DFT results

crystal & space group & system & theory & result & measured \\
\hline
CuBS2 & I-42d & - & r2SCAN meta-GGA & average atomic volume at 300 K 14.24 Å³/atom; theoretical density at a temperature of 300 K 4.04 g/cc; B$_{static}$ 123 GPa; bulk modulus at 0 K 119 GPa; bulk modulus at 300 K 117 GPa; heat capacity at constant pressure (T = 300 K) 79.2 J/(mol K) & - \\
fluorapatite (Ca$_{5}$(PO$_{4}$)$_{3}$F) & - & - & r2SCAN, harmonic, at constant volume & isochoric heat capacity at 298 K from r2SCAN harmonic lattice dynamics 368 J/(mol K) & heat capacity = 751.9 J/(mol K) for Ca10(PO4)6F2 (apatite, 298.15 K) \\
Ti$_{3}$VC$_{4}$ & Cmmm & - & r2SCAN, harmonic, at constant volume & isochoric heat capacity at 298 K from r2SCAN harmonic lattice dynamics 136.8 J/(mol K) & - \\
NiIr$_{3}$ & Pm$\bar{3}$m & element: Ni & r2SCAN, harmonic, at constant volume & isochoric heat capacity at 298 K from r2SCAN harmonic lattice dynamics 95.2 J/(mol K) & - \\
Nb$_{2}$CoPt$_{9}$ & P4/mmm & - & r2SCAN meta-GGA & energy above hull (E$_{hull}$) 16 meV per atom; E$_{coh}$ 6.25 eV per atom; electronic density of states at the Fermi level N(E$_{F}$) 0.35 per eV per atom; γ$_{bare}$ 9.8 mJ/(mol K²); ρ 18.08 g/cc; heat of formation with spin-orbit effects included -0.499 eV per atom & - \\
Ca2Pd2P & Immm & - & r2SCAN meta-GGA & energy above hull (E$_{hull}$) 101 meV per atom; E$_{coh}$ 4.04 eV per atom; electronic density of states at the Fermi level N(E$_{F}$) 0.20 per eV per atom; γ$_{bare}$ 2.35 mJ/(mol K²); ρ 5.38 g/cc & - \\
BaNbS$_{3}$ & P6$_{3}$/mmc & - & r2SCAN meta-GGA & energy above hull (E$_{hull}$) 18 meV per atom; E$_{coh}$ 5.21 eV per atom; electronic density of states at the Fermi level N(E$_{F}$) 0.27 per eV per atom; γ$_{bare}$ 3.15 mJ/(mol K²); ρ 4.57 g/cc & - \\
MnAl$_{3}$ & P4$_{2}$/mnm & double counting: fixed, bands: r2scan, kelvin: 600 & r2SCAN+DMFT at 600 K with a fixed double counting & minimum of the magnetic-ion character at the VBM and at the CBM (DMFT, 0 if gapless or if the gap is set by a wide band) 0.00 %; electronic heat capacity coefficient by DMFT 15.64 mJ/(mol K²) & - \\
Rh$_{2}$IrCu & P4/mmm & - & r2SCAN meta-GGA & energy above hull (E$_{hull}$) 24 meV per atom; E$_{coh}$ 5.47 eV per atom; electronic density of states at the Fermi level N(E$_{F}$) 0.77 per eV per atom; γ$_{bare}$ 7.20 mJ/(mol K²); ρ 14.35 g/cc; heat of formation with spin-orbit effects included -0.001 eV per atom & - \\
RbAu$_{4}$In$_{2}$ & I4/mcm & - & r2SCAN meta-GGA & energy above hull (E$_{hull}$) 2 meV per atom; E$_{coh}$ 3.06 eV per atom; electronic density of states at the Fermi level N(E$_{F}$) 0.28 per eV per atom; γ$_{bare}$ 4.55 mJ/(mol K²); ρ 11.05 g/cc; heat of formation with spin-orbit effects included -0.310 eV per atom & - \\
WNi$_{2}$Al$_{3}$ & P4/mmm & - & PBEsol+DMFT & electronic specific heat coefficient 4.644 mJ/(mol K²) & - \\
Pa$_{2}$NHTe$_{2}$ & Ibam & - & r2SCAN meta-GGA & energy above hull (E$_{hull}$) 39 meV per atom; E$_{coh}$ 5.34 eV per atom; electronic density of states at the Fermi level N(E$_{F}$) 0.49 per eV per atom; γ$_{bare}$ 6.96 mJ/(mol K²); ρ 9.78 g/cc; heat of formation with spin-orbit effects included -1.275 eV per atom & - \\